DFT results

r²SCAN predicts that MgPt₆Ge (P4/mmm, tetragonal) has a Pt 5d orbital occupancy per atom of 9.0, an occupied Pt 5d band centre relative to E_F of -3.43 eV, a Ge 4s orbital occupancy per atom of 1.6, an occupied Ge 4s band centre relative to E_F of -8.53 eV, a Ge 4p orbital occupancy per atom of 2.6 and an occupied Ge 4p band centre relative to E_F of -5.30 eV.
r²SCAN predicts that RhPdCuAl (F4̄3m, cubic) has an Al 3p orbital occupancy per atom of 2.1 and an occupied Al 3p band centre relative to E_F of -3.87 eV.
r²SCAN predicts that Y3Mg3Ir2Ag (P-62m) has an Y 4d orbital occupancy per atom of 2.2, an occupied Y 4d band centre relative to E_F of -2.34 eV, an Ir 5d orbital occupancy per atom of 8.4, an occupied Ir 5d band centre relative to E_F of -2.42 eV, an Ag 4d orbital occupancy per atom of 9.8 and an occupied Ag 4d band centre relative to E_F of -5.74 eV.
r²SCAN predicts that HfNiRhZn (F4̄3m, cubic) has a Hf 5d orbital occupancy per atom of 3.2, an occupied Hf 5d band centre relative to E_F of -3.11 eV, a Ni 3d orbital occupancy per atom of 8.9, an occupied Ni 3d band centre relative to E_F of -2.18 eV, a Rh 4d orbital occupancy per atom of 8.4 and an occupied Rh 4d band centre relative to E_F of -3.08 eV.
r²SCAN predicts that MoNi3Pt12 (P4/mmm) has a Mo 4d orbital occupancy per atom of 5.1, an occupied Mo 4d band centre relative to E_F of -3.60 eV, a Ni 3d orbital occupancy per atom of 8.7, an occupied Ni 3d band centre relative to E_F of -1.95 eV, a Pt 5d orbital occupancy per atom of 8.9 and an occupied Pt 5d band centre relative to E_F of -3.74 eV.
r²SCAN gives NaAlF₄ (sodium tetrafluoroaluminate) (Cmcm, orthorhombic) an Al 3p orbital occupancy per atom of 0.5, a VBM-referenced center of mass of the occupied Al 3p partial DOS of -3.61 eV, a F 2p orbital occupancy per atom of 5.7 and a VBM-referenced center of mass of the occupied F 2p partial DOS of -1.94 eV.
r²SCAN predicts that AgMgGaF₆ (P3̄1c, trigonal) has an Ag 4d orbital occupancy per atom of 10, a VBM-referenced center of mass of the occupied Ag 4d partial DOS of -0.55 eV, a Ga 4s orbital occupancy per atom of 0.4, a VBM-referenced center of mass of the occupied Ga 4s partial DOS of -7.49 eV, a Ga 4p orbital occupancy per atom of 0.5 and a VBM-referenced center of mass of the occupied Ga 4p partial DOS of -5.65 eV.
r²SCAN+rVV10 gives Ba₂InGeSe₅ (Cmc2₁, orthorhombic) a Ba 5p orbital occupancy per atom of 6.0, an occupied Ba 5p band centre relative to E_F of -12.64 eV, an In 5s orbital occupancy per atom of 1.0, an occupied In 5s band centre relative to E_F of -6.23 eV, an In 5p orbital occupancy per atom of 1.6 and a Ge 4s orbital occupancy per atom of 1.7.